AgKO$_6$P$_2$ (P2$_1$/c, no. 14), temperature: 300 K by r2SCAN => phonon frequency at 50% of cumulative κ$_{lat}$ (grain size 100 nm) 45 cm⁻¹, phonon frequency at 90% of cumulative κ$_{lat}$ (grain size 100 nm) 692 cm⁻¹
Co$_3$F$_4$O$_2$ (P2$_1$/c, no. 14), temperature: 300 K by r2SCAN+U => phonon frequency at 50% of cumulative κ$_{lat}$ (grain size 100 nm) 103 cm⁻¹, phonon frequency at 90% of cumulative κ$_{lat}$ (grain size 100 nm) 232 cm⁻¹
O$_3$Te (P6$_3$22, no. 182), temperature: 600 K by r2SCAN => phonon frequency at 50% of cumulative κ$_{lat}$ (grain size 100 nm) 128 cm⁻¹, phonon frequency at 90% of cumulative κ$_{lat}$ (grain size 100 nm) 269 cm⁻¹